Compound, Symmetry, Functional, Remark, Result
As2 Ca1 O6, No. 193, r2SCAN, -, isochoric specific heat at 298 K 0.539 J/(g K)
K(110)/CuInO₂(011̄2) interface, -, r²SCAN+rVV10, this method failed a lab check: work of separation, work of separation 0.86 J/m²